HSE06 hybrid DFT run on K2FeNp3O12 (potassium iron neptunium oxide) (#12) finished: calculated least direct gap = 2.73 eV
HSE06 hybrid DFT run on Ag2VO6As (#2) finished: calculated least direct gap = 2.95 eV, calculated band gap with spin-orbit coupling = 2.87 eV
HSE06 hybrid DFT run on ordered Cs0.5Li0.5FeCl4 (#12) finished: calculated least direct gap = 3.59 eV
HSE06 hybrid DFT run on 4H-BaRuO3 (P63/mmc) finished: calculated least direct gap = 1.03 eV
HSE06 hybrid DFT run on Sc6TeO12 (R-3) finished: calculated least direct gap = 5.57 eV, calculated band gap with spin-orbit coupling = 5.58 eV, density = 4.55 g/cm³, energy above competing phases = -15 meV/atom
HSE06 hybrid DFT run on CsCuMgS2 (cesium copper magnesium sulfide) (#67) finished: calculated least direct gap = 3.28 eV, calculated band gap with spin-orbit coupling = 3.27 eV
HSE06 hybrid DFT run on disodium metasilicate (#36) finished: calculated least direct gap = 6.09 eV
HSE06 hybrid DFT run on PbIn2SnCl6 (lead indium tin chloride) (#146) finished: calculated least direct gap = 3.54 eV, calculated band gap with spin-orbit coupling = 3.04 eV, calculated least direct gap with spin-orbit coupling = 3.21 eV
HSE06 hybrid DFT run on KMnRhCl6 (potassium manganese rhodium chloride) (#149) finished: calculated least direct gap = 3.28 eV
r2SCAN+rVV10 run on BiAsN (Cm) finished: calculated least direct gap = 0.87 eV, calculated band gap with spin-orbit coupling = 0.33 eV
HSE06 hybrid DFT run on ordered Cs0.25K0.25Na0.5Li3SiO4 (#87) finished: calculated least direct gap = 6.79 eV, calculated band gap with spin-orbit coupling = 6.73 eV